First-principles data

| compound | space group | case | functional | adsorption energy of whole CH4 in r2SCAN [eV] |
|---|---|---|---|---|
| cubic In$_{4}$As$_{3}$P | P-43m, no. 215 | (100) surface | DFT-r2SCAN | -0.12 |